With DFT-PBE, we obtain for Al3 Cu1 (#139) a unit cell volume (Z = 2) of 121.8 Å³.
Calculations on Ni3 Pd1 Pt1 Zr1 (#160) with EAM (force field) yield a unit cell volume (hexagonal axes, Z = 3) of 249.0 Å³ and a volume per atom of 13.83 Å³.
With r²SCAN+D3(BJ), we obtain for TaWSe4 (P-3m1) a unit cell volume (Z = 2) of 256.2 Å³.
Calculations on ZrTiGe2Si2 (C2) with DFT-PBEsol yield a unit cell volume of 190.1 Å³ and a number of atoms in the cell of 12.
Calculations on B20 RhGe (P213) with DFT-r2SCAN yield a unit cell volume of 118.1 Å³, a number of formula units Z of 4 and a volume per atom of 14.76 Å³.
Calculations on Cu1 Ga1 Ni1 Sr1 (#160) with r²SCAN+rVV10 yield a unit cell volume (hexagonal axes, Z = 3) of 236.5 Å³.
With DFT-r2SCAN, we obtain for C1 Si3 (#115) a unit cell volume of 58.80 Å³ and a number of atoms in the cell of 4.
With LAK, we obtain for Ir2 Mg1 Ti1 (#225) a unit cell volume (16 atoms) of 237.4 Å³.
Calculations on Cu1 F2 Mg1 O1 (#1) with DFT-r2SCAN yield a unit cell volume of 874.4 Å³ and a number of atoms in the cell of 80.
Calculations on Be4 Mg1 Se5 (#4) with r²SCAN+rVV10 yield a unit cell volume of 372.8 Å³ and a number of formula units Z of 2.
Calculations on AlIn2GaP3As (P1) with DFT-PBEsol yield a unit cell volume of 373.5 Å³ and a number of atoms in the cell of 16.
Calculations on Ir1 Mg1 O6 Sr2 (#225) with DFT (LDA) yield a unit cell volume (40 atoms) of 469.8 Å³.
With DFT-r2SCAN, we obtain for LaCuTe (P4/nmm) a unit cell volume of 167.7 Å³, a number of formula units Z of 2 and a volume per atom of 27.94 Å³.
With LAK, we obtain for Sr2MgP2 (Cmc21) a unit cell volume of 544.2 Å³ and a number of formula units Z of 4.
Calculations on titanium nitride fluoride (#59) with vdW-DF-cx yield a unit cell volume (Z = 2) of 71.04 Å³.
With r²SCAN+U, we obtain for Fe1 Ir1 O6 Rb1 (#5) a unit cell volume of 286.0 Å³, a number of atoms in the cell of 18 and a volume per atom of 15.89 Å³.